{"compound": "CdCu4Ho", "space_group": "F-43m", "system": "(111)-oriented surface, top layer 3 Cu, then Cd and, on the other side, top layer Ho, then Cu", "method": "r²SCAN", "mean surface energy [J/m²]": 1.53, "mean tensile surface stress averaged over directions [N/m]": 0.8}
{"compound": "MgYPtGe2", "space_group": "I-4m2", "method": "r²SCAN", "bulk modulus [GPa]": 107}